- monoclinic Mg2Cr2O7 (C2/m, no. 12): HSE maximum absolute site-projected moment within Cr spheres 0.95 μB, maximum absolute site-projected moment within O spheres 0.34 μB
- amorphous hafnium lanthanum aluminum oxynitride (La/(Hf+La+Al) = 0.34, Al/(Hf+La+Al) = 0.2, N/(N+O) = 0.12): r2SCAN with HSE06's shift (remark: a learned potential made the glass) computed E_Tauc 4.233 eV, n(633 nm) 2.091
- cubic KBaNb2O6 (Fm-3m, no. 225): r²SCAN total magnetic moment per atom 0.00 μB per atom
- triclinic Zr3CuAu2Ga3Sn3 (P-1, no. 2): PET-MAD-S 1.6 (machine-learned potential) (remark: without LO-TO splitting) highest optical phonon frequency at Γ 227 1/cm
- cubic Cr6Ni16Si7 (Fm-3m, no. 225): r²SCAN average partial charge on chromium by Bader partitioning 0.83 e, average partial charge on nickel by Bader partitioning -0.49 e, average partial charge on silicon by Bader partitioning 0.41 e
- orthorhombic CdZn3S2Se2 (Cmm2, no. 35): SOGGA11-X computed bandgap 4.26 eV
- tetragonal Lu2CrThO8 (P-42m, no. 111), temperature: 300: r²SCAN lattice thermal conductivity κL in the c direction at 300 K from the phonon BTE with the r2SCAN functional 2.56 W/m-K
- tetragonal Ta3PdAg (I4mm, no. 107): r²SCAN bulk modulus 192 GPa
- tetragonal NbMoAl6 (P4/mmm, no. 123), -4.5% strain applied along the [001] axis: PBEsol+DMFT maximum PM-phase persistent d-shell moment 0.510 μB, maximum instantaneous local moment of a d shell 1.756 μB, quasiparticle mass enhancement 1.541
- rhombohedral SrAg2Al (R-3m, no. 166): r²SCAN C11 109 GPa, C12 41.0 GPa, C13 21.6 GPa, C33 67.6 GPa, C44 14.4 GPa, C14 1.5 GPa
- monoclinic Ca2HfZrO6 (P2_1/c, no. 14), lithium-for-calcium substitution: r2SCAN with HSE06 band edges unpaired-electron count n_unp at a net charge of +2 1, unpaired-electron count n_unp at a net charge of +1 0.00, unpaired-electron count n_unp at a net charge of 0 1, unpaired-electron count n_unp at a net charge of -1 0.00
- InVO2 (R-3m): HSE03 computed bandgap 0.00 eV
- tetragonal RbTaAs2 (I-42d, no. 122): GGA-PBEsol E_f -0.11 eV per atom
- rhombohedral Ca2AuP (R3m, no. 160): rSCAN (remark: doubtful: it includes the strain energy of another functional's geometry) E_f -1.00 eV per atom
- orthorhombic CaMg2Ir (Cmcm, no. 63): r²SCAN volume per atom 22.0 Å³/atom
- C15 ZrFe2: GGA-PBE bulk modulus 152 GPa [lab value: bulk modulus 148.2 GPa (C15 Laves, polycrystal, corrected for porosity, ultrasonic pulse-echo)]
- orthorhombic dimolybdenum carbide (Mo2C) (Pnnm, no. 58): r²SCAN vibrational contribution to the free energy at 50 K 61 meV per atom, vibrational contribution to the free energy at 100 K 59 meV per atom, vibrational contribution to the free energy at 200 K 49 meV per atom, vibrational contribution to the free energy at 298 K 30 meV per atom, vibrational contribution to the free energy at 600 K -64 meV per atom, vibrational contribution to the free energy at 1000 K -244 meV per atom
- orthorhombic BaBiO2Cl (Cmcm, no. 63): r²SCAN E_f -2.24 eV per atom
- Ca3InAl (Cmcm): r²SCAN density of states at the Fermi energy 0.46 per eV per atom
- NbTeBr3 (P2/c): r2SCAN+rVV10 conduction-band effective mass 1.70 m_e
- SrNiBN (P4/nmm): r²SCAN product of resistivity and electron mean free path along the least favourable axis 255 ×10⁻¹⁶ Ω m²
- Cu7Al (Fm-3m): r²SCAN E_f -0.09 eV per atom
- rhombohedral KCd2Zn2P3 (R-3m, no. 166): HSE computed min. direct gap 0.25 eV, computed band gap in the presence of spin-orbit coupling 0.22 eV, computed Eg^dir (with SOC) 0.22 eV
- PdTiS2 (R-3m): r²SCAN bulk modulus 91 GPa
- trigonal Sn6C5Si5 (P3m1, no. 156): r²SCAN E_f 0.65 eV per atom
- protoenstatite (magnesium metasilicate), interstitial carbon: r2SCAN, against HSE06's band edges donor transition level below the conduction band minimum 3.48 eV, min(ET − EV, EC − ET) for the deepest defect level 3.15 eV
- tetragonal silver hexafluorotantalate (AgTaF6) (P4_2/mcm, no. 132), (1 0 2) slab, F-terminated, with F and F beneath: r²SCAN azimuthally averaged tensile surface stress 0.5 N/m
- cubic lanthanum monotelluride (100) covered by fcc copper(100): r2SCAN+rVV10 interface separation energy 1.64 J m-2, minimum atom–atom distance between film and substrate 2.67 Å, junction contact potential 1.74 eV
- hexagonal Mg4RuPtSi2 (P-6m2, no. 187): r²SCAN absorption cross section per unit volume of a small sphere in water from 400 to 700 nm 17 μm²/μm³, absorption cross section per unit volume of a small sphere in water from 700 to 1350 nm 4.4 μm²/μm³
- orthorhombic Be(NH3)4Cl2 (Pna2_1, no. 33): r2SCAN+rVV10 minimum nitrogen–hydrogen bond distance d_min 1.02 Å, minimum beryllium–nitrogen bond distance d_min 1.71 Å, minimum hydrogen–chlorine bond distance d_min 2.25 Å
- tetragonal Ca2Pt4Ge3Sb (P-4m2, no. 115): r²SCAN EFG tensor eigenvalue Vzz for Ca 0.78 ×10²¹ V/m², asymmetry parameter η of the Ca EFG tensor 0.28, size of the Ca NMR quadrupolar coupling CQ 0.769 MHz, highest Ca NQR frequency 0.163 MHz, EFG tensor eigenvalue Vzz for Sb -14.4 ×10²¹ V/m², asymmetry parameter η of the Sb EFG tensor 0.00
- rhombohedral Ta2W2Mo (R-3m, no. 166): EAM (force field) volume per atom 16.6 Å³/atom